{"formula": "AlGeSc", "sg": "Cmcm, orthorhombic", "xc": "r2SCAN meta-GGA", "volume per atom [Å^3/atom]": 18}